Calculations on Ta3V4Sn (P4/mmm, tetragonal) with r2SCAN yield a volume of 16 Å³/atom.
Calculations on NbNiB (P-62m, hexagonal) with MS1 (remark: doubtful: the average over energy may be far from the value at the Fermi level itself, and can even change the other way) yield a density of states within about 0.2 eV of the Fermi level of 0.374 states/eV per atom.
With HSE06 + SOC, we obtain for holes in stannite Cu2ZnSiSe4 a highest power factor over relaxation time (with a coefficient of at least 100 microvolt per K, 300 K) of 8.3 ×10¹⁰ W/(m K² s).
Calculations on C16H13BrOS (Cc, monoclinic) with r2SCAN+rVV10 shifted to the HSE06 gap yield a refractive index at long wavelengths of 1.97, an electronic permittivity of 3.89, a refractive index at 589 nm of 2.17, a birefringence at long wavelengths of 0.734, a birefringence at 589 nm of 1.129 and an onset of direct absorption at 1 per μm of 2.72 eV.
Calculations on hydrogen at an interstitial site (H_i) in AgZnPO4 (P2_1/c, monoclinic) (at the chemical potential limit most favorable to the defect) with r2SCAN with HSE06 band edges yield a formation energy with Fermi level at valence band top (charge +1) of -0.61 eV, a formation energy with Fermi level at valence band top (charge 0) of 2.28 eV and a formation energy with Fermi level at valence band top (charge -1) of 4.76 eV.
With r2SCAN, we obtain for Sr2MnS3 (Pnma, orthorhombic) (for T = 600 K) a lattice thermal conductivity (a) of 1.1 W/(m K), a lattice thermal conductivity (b) of 1.5 W/(m K) and a lattice thermal conductivity (c) of 0.80 W/(m K).
With r2SCAN, we obtain for PON (I212121) a mean phonon frequency (P) of 615 cm-1, a mean phonon frequency (O) of 565 cm-1 and a mean phonon frequency (N) of 680 cm-1.
With r2SCAN, we obtain for Sc8Se (P-62m) a shear modulus of 41.5 GPa, a Young's modulus of 102 GPa, a Poisson ratio of 0.22, a density of 3.47 g/cm³, a hydrostatic bulk modulus of 61.5 GPa and a universal anisotropy index of 0.23.
With r2SCAN, we obtain for Rh2Pd3Pt2 (C2/m, monoclinic) a states at the Fermi level of 1.00 per eV per atom.
Calculations on CaAg2Al3 (P6/mmm, hexagonal) with r2SCAN yield a wavelength (dip in reflectance) of 470 nm and a reflectance (dip in reflectance) of 57 %.
Calculations on HfCuSn (F-43m) with vdW-DF3-opt1 yield a lowest optical phonon at the zone centre (negative if imaginary) of 157.3 cm⁻¹.
Calculations on oxygen-site fluorine (F_O) in C17H15N3O4S (P-1, triclinic) (on the 2i (0.48, 0.56, 0.74) site) with r2SCAN+rVV10 with HSE06 band edges yield a unpaired electrons (charge +1) of 0.00, a unpaired electrons (charge 0) of 1 and a unpaired electrons (charge -1) of 0.00.
Calculations on Sc6As2S (C2/m) with r2SCAN yield a shear modulus of 52.1 GPa, a Young's modulus of 129 GPa, a Poisson ratio of 0.24, a density of 4.10 g/cm³, a hydrostatic bulk modulus of 81.0 GPa and a universal anisotropy index of 0.90.
With GLLB-SC, we obtain for ZnCdSi2As4 (C2) a hole mass (harmonic mean over directions) of 0.206 m_e.
With r2SCAN+U+rVV10, we obtain for CrSn2F6 (P-1) an energy above hull of 76 meV/atom, a density of 4.83 g/cm³ and a formation energy with spin-orbit coupling of -2.484 eV/atom.
With r2SCAN, we obtain for Sn5Ge4Si (Imm2, orthorhombic) a lowest optical phonon at the zone centre (negative if imaginary) of 38.91 cm⁻¹.
Calculations on the Ge0.96875Sn0.03125–GaAs heterointerface (substrate: GaAs(110)) with HSE06 + SOC (remark: this method failed a lab check: barrier for electrons) yield an electron barrier from the first layer into the second of 0.0735 eV.
With r2SCAN with HSE06 band edges, we obtain for lithium-site magnesium (Mg_Li) in α-Li5AlO4 (8c site at fractional coordinates (0.17, 0.62, 0.61), growth optimized for forming this defect) a formation energy with Fermi level at valence band top (charge +1) of -3.58 eV.
With r2SCAN, we obtain for Ti2Ni2IrPtAl2 (P-4m2, tetragonal) a density of 9.89 g/cm³.
Calculations on In5AlSb6 (Pmm2, orthorhombic) with PBEsol yield a volume of 34 Å³/atom.
Calculations on Ag2Ga2Se3S (C2, monoclinic) with HSE06 yield a calculated band gap of 1.6 eV.
With HSE06, we obtain for BaMn(CO3)2 (R-3, rhombohedral) a calculated band gap of 5.2 eV.
Calculations on Hf0.68Zr0.17Al0.1Si0.05O1.418N0.355 glass with r2SCAN+rVV10 (remark: a learned potential made the glass) yield an electronic dielectric constant of 4.76 and a static dielectric constant of 20.5.
With strained cells' stresses (r2SCAN+rVV10), we obtain for Cu2CdGeTeS3 (Cm, monoclinic) a longitudinal modulus, as AMSET was given it of 107 GPa.
Calculations on IrAu2Zn6 (C2/m) with r2SCAN yield an elastic constant (C11) of 215 GPa, an elastic constant (C12) of 108 GPa, an elastic constant (C13) of 95.0 GPa, an elastic constant (C22) of 185 GPa, an elastic constant (C23) of 150 GPa and an elastic constant (C33) of 188 GPa.
Calculations on Au4Al2Sn (R-3m, rhombohedral) with r2SCAN yield a reflectance (450 nm) of 78 %, a reflectance (550 nm) of 80 %, a reflectance (633 nm) of 78 % and a reflectance (650 nm) of 78 %.
Calculations on Sr2CaP4 (Fdd2) with r2SCAN yield a refractive indices for light polarised (along a) of 3.082, a refractive indices for light polarised (along b) of 2.879 and a refractive indices for light polarised (along c) of 2.797.
With RPA@PBEsol, we obtain for FeCo3B2 (Fmm2, orthorhombic) (remark: doubtful: it includes the strain energy of another functional's geometry) an energy of mixing from Fe2B and Co2B in the I4/mcm structure of -4.342 meV/atom.
With r2SCAN, we obtain for NiRhAs (P4/nmm, tetragonal) a highest mode slope of 2.1 cm-1/GPa, a highest mode Gruneisen parameter of 1.47, a least Gruneisen parameter of modes from 50 cm-1 of 1.4 and a bulk modulus of 205 GPa.
Calculations on Fr2FeTe2 (Ibam, orthorhombic) with r2SCAN+rVV10 yield a mean spins with what they induce (Fe) of 4 μB.
Calculations on Gd4VO4Se4 (C2/m) with r2SCAN yield a mean Bader charge (Gd) of 2.04 e, a mean Bader charge (V) of 1.78 e, a mean Bader charge (O) of -1.32 e and a mean Bader charge (Se) of -1.17 e.
With PET-MAD-S 1.6 (machine-learned potential), we obtain for HgZn3SeTe3 (R3m, rhombohedral) (remark: without LO-TO splitting) a highest zone-center phonon of 211 cm-1.